| crystal | symmetry | system | theory | remark | result |
|---|---|---|---|---|---|
| Zn-Rh-In compound ZnRh2In | Fm-3m, cubic | using the FeRh2In cell parameters | GGA-PBEsol | - | lowest optical phonon at the zone centre (negative if imaginary) 172.0 cm⁻¹ |
| SrBi2PbO6 (strontium bismuth lead oxide) | R3, rhombohedral | - | SevenNet-0 (machine-learned potential) | - | lowest optical phonon at the zone centre (negative if imaginary) 68.81 cm⁻¹ |
| Al4PBiSb2 | P-4m2, tetragonal | - | GGA-PBEsol | - | lowest optical phonon at the zone centre (negative if imaginary) 40.22 cm⁻¹ |
| SrAg2S2 (strontium silver sulfide) | P-3m1, trigonal | - | r²SCAN | - | lowest optical phonon at the zone centre (negative if imaginary) 64.49 cm⁻¹ |
| Se5S3 | P1, triclinic | pressure: 4 GPa | rVV10 | - | lowest optical phonon at the zone centre (negative if imaginary) 30.31 cm⁻¹ |
| ZrS2 | R-3m | at 0.5 GPa | HSE06+D3(BJ) | - | lowest optical phonon at the zone centre (negative if imaginary) 174.9 cm⁻¹ |
| Ta-Pt-Ni compound Ta2Pt9Ni | P4/mmm, tetragonal | - | SevenNet-0 (machine-learned potential) | - | lowest optical phonon at the zone centre (negative if imaginary) 38.54 cm⁻¹ |
| Sr2Cu2HgO2Se2 | I4/mmm | - | MACE-MPA-0 (machine-learned potential) | - | lowest optical phonon at the zone centre (negative if imaginary) -38.75 cm⁻¹ |
| BaZnTe2O7 | Ama2, orthorhombic | pressure: 7.5 GPa | r²SCAN | - | lowest optical phonon at the zone centre (negative if imaginary) 66.54 cm⁻¹; mean electronic relative permittivity 4.135; long-wavelength refractive index (mean over directions) 2.034 |
| ZnB2GeO6 | R-3 | - | GGA-PBEsol | - | lowest optical phonon at the zone centre (negative if imaginary) 170.4 cm⁻¹; mean electronic relative permittivity 3.790; long-wavelength refractive index (mean over directions) 1.947; birefringence (extraordinary less ordinary index) -0.132 |
| Cs2AgIrCl6 (cesium silver iridium chloride) | Fm-3m, cubic | - | r²SCAN | - | lowest optical phonon at the zone centre (negative if imaginary) 54.55 cm⁻¹; mean lattice thermal conductivity at 300 K 0.751 W/(m K); mean lattice thermal conductivity at 300 K with a single isotope of each element 0.768 W/(m K) |
| MgCd2ZnSe4 (magnesium cadmium zinc selenide) | R3m, rhombohedral | - | HSE06 | - | lowest optical phonon at the zone centre (negative if imaginary) 30.62 cm⁻¹ |
| In2Al2NP3 | Pmm2 | -1.5% uniaxial strain along [010] | PET-OMAD-S (machine-learned potential) | - | lowest optical phonon at the zone centre (negative if imaginary) 63.24 cm⁻¹ |
| Y-Rh-Zn compound YRh2Zn3 | P6/mmm, hexagonal | - | PET-OMAD-S (machine-learned potential) | - | lowest optical phonon at the zone centre (negative if imaginary) 82.14 cm⁻¹ |
| Nb2IrCo3 | R-3m | on the lattice of Zr2IrCo3 | HSE06 | doubtful: the cells may be in different spin or electronic states, so their differences needn't come from the stated change | lowest optical phonon at the zone centre (negative if imaginary) 93.51 cm⁻¹ |
| SNF | P-421c, tetragonal | pressure: 4 GPa | HSE06+D3(BJ) | - | lowest optical phonon at the zone centre (negative if imaginary) 71.25 cm⁻¹ |
| Ta-Co-Ga compound TaCoGa2 | Cmcm, orthorhombic | - | PET-OMat-S (machine-learned potential) | - | lowest optical phonon at the zone centre (negative if imaginary) 33.24 cm⁻¹ |
| NiZnSn2O6 (nickel zinc tin oxide) | R3, rhombohedral | - | SevenNet-l3i5 (machine-learned potential) | - | lowest optical phonon at the zone centre (negative if imaginary) 109.4 cm⁻¹ |
| RbAu2PS4 | I222 | on the lattice of RbAu2PSe4 | HSE06 | - | lowest optical phonon at the zone centre (negative if imaginary) 21.80 cm⁻¹ |
| Hf-Zr-Ni compound HfZr2Ni | P4/mmm, tetragonal | - | HISS | - | lowest optical phonon at the zone centre (negative if imaginary) 101.4 cm⁻¹ |
| SrRh2B2N | I4/mmm | - | GGA-PBEsol | - | lowest optical phonon at the zone centre (negative if imaginary) 127.3 cm⁻¹ |
| K2ScF5 | P4/mmm | - | HSE06 | - | lowest optical phonon at the zone centre (negative if imaginary) -64.74 cm⁻¹ |
| HfZr4Se10 (hafnium zirconium selenide) | P-3m1, trigonal | +3% axial strain along [11-20] at fixed cross-section | r2SCAN+rVV10 | - | lowest optical phonon at the zone centre (negative if imaginary) 12.47 cm⁻¹ |
| TlAlPAs | R3m, rhombohedral | - | SG4 | - | lowest optical phonon at the zone centre (negative if imaginary) 45.79 cm⁻¹ |